Simulation summary

Formula; Space group; Theory; Remark; Result
WRe; P4/nmm; GGA-PBEsol; -; magnetic moment 0.00 μB per formula unit
NbNCl; Pmmn; r2SCAN meta-GGA; -; total magnetic moment 0.00 μB per formula unit
Pd6PtGeTe2; I4mm; r2SCAN meta-GGA; -; total magnetic moment per formula unit 0.00 μB
MnFe4Pt2Pd3; Pm; GGA-PBE; another spin order may be lower; magnetic moment per formula unit 17.46 μB
sodium metavanadate (NaVO3); P4mm; r2SCAN meta-GGA; -; total spin moment 0.00 μB/formula unit
Sr2GaMnO5F; Pmmm; GGA-PBE; not the ground state; net magnetic moment 3.02 μB per formula unit
MgCrCl6; R-3; GGA-PBEsol; another spin order may be lower; net magnetic moment 2.0 μB per formula unit
LaYCu6Ga4Rh4O24; Fd-3; r2SCAN meta-GGA; -; total magnetic moment 0.00 μB/formula unit
arsenic triselenide (As2Se3); Pna21; r²SCAN+D4; -; total magnetic moment 0.00 μB per formula unit
MgSi2B2O8; Pnma; r2SCAN meta-GGA; -; total magnetic moment per formula unit 0.00 μB
Ni6Fe2O9; P-31m; r²SCAN+U; -; total magnetization per formula unit 0.00 Bohr magnetons
TaFe5Pt6; Cmmm; r2SCAN meta-GGA; -; net moment per formula unit 16.25 μB
sodium tetrafluoroaluminate (NaAlF4); C2; r2SCAN meta-GGA; -; total magnetic moment 0.00 μB per formula unit
Ca3AsP; Ibca; r2SCAN meta-GGA; -; magnetic moment per formula unit 0.00 μB
Ti2AlSi3; Amm2; GGA-PBEsol; -; total magnetic moment 0.00 μB per formula unit
Ca2Sc3Bi4; P21/c; r²SCAN+rVV10; -; total magnetization per formula unit 1.00 Bohr magnetons
SrZnSn5; P3m1; r2SCAN meta-GGA; -; magnetic moment per formula unit 0.00 μB
FeOsRhGe; F-43m; r2SCAN meta-GGA; another spin order may be lower; total spin moment 4.41 μB per formula unit
LaScGe; P4/nmm; r2SCAN meta-GGA; -; total magnetization per formula unit 1.73 Bohr magnetons
Hf3Au4Sn4; Cm; r2SCAN meta-GGA; -; net magnetic moment 0.00 μB/formula unit
MnSbS2Br; C2/m; r²SCAN+rVV10; -; magnetic moment per formula unit 0.00 μB
MgMnRhPt; F-43m; r2SCAN meta-GGA; -; magnetic moment 4.56 μB per formula unit
Rb2K4O3; C2/m; r2SCAN meta-GGA; -; magnetic moment 0.00 μB/formula unit
EuIn23As8Se23Br; Cm; r²SCAN+rVV10; the magnetic order is undecided; magnetic moment 6.94 μB per formula unit